Computed values

Zn4O3S (I-42m) (at 8 GPa) was studied in PBEsol (remark: doubtful), where its ⟨ε_∞⟩ equals 5.692 and its polarization-averaged long-wavelength refractive index equals 2.386.

BaSrCa3O5 (#8) was studied in r2SCAN, where its ⟨ε_∞⟩ equals 3.649 and its polarization-averaged long-wavelength refractive index equals 1.910.

Ga2S3 (#148) was studied in r2SCAN (remark: doubtful), where its ⟨ε_∞⟩ equals 8.783 and its polarization-averaged long-wavelength refractive index equals 2.963. In the lab, Ga2S3 (γ, F-43m) shows an electronic permittivity of 5.8 (298 K, infrared reflectivity).

Zn3Se2Te (#21) was studied in PBEsol (remark: doubtful), where its ⟨ε_∞⟩ equals 8.126, its lattice thermal conductivity at 300 K, averaged over x, y and z equals 10.75 W/(m·K), its directionally averaged lattice thermal conductivity at 300 K without isotope scattering equals 11.11 W/(m·K) and its polarization-averaged long-wavelength refractive index equals 2.850.

Within PBEsol, ThRhP (#216) (remark: doubtful) is found to have a ⟨ε_∞⟩ of 20.05 and a polarization-averaged long-wavelength refractive index of 4.477.

Within r2SCAN+D3(BJ), CaCdAl8O14 (#5) (ε = +1.5% along [010], all other strain components zero) is found to have a ⟨ε_∞⟩ of 2.779 and a polarization-averaged long-wavelength refractive index of 1.667.

K3RbAg2Sb2 (#6) was studied in PBEsol (remark: doubtful), where its ⟨ε_∞⟩ equals 7.422 and its polarization-averaged long-wavelength refractive index equals 2.724.

AlHBr (#71) (with the lattice vectors of TlHBr) was studied in GAM, where its ⟨ε_∞⟩ equals 3.648 and its polarization-averaged long-wavelength refractive index equals 1.910.

Within r2SCAN, BeMg3Te4 (P-43m) is found to have a ⟨ε_∞⟩ of 5.434, a polarization-averaged long-wavelength refractive index of 2.331 and an extraordinary minus ordinary refractive index of 0.000.

Within LDA, SrO2 (Immm) is found to have a ⟨ε_∞⟩ of 3.286 and a polarization-averaged long-wavelength refractive index of 1.813.

hexagonal perovskite BaNiO3 (+3% (0001) biaxial strain, out-of-plane dimension fixed) was studied in PBEsol (remark: doubtful), where its ⟨ε_∞⟩ equals 6.068 and its polarization-averaged long-wavelength refractive index equals 2.463.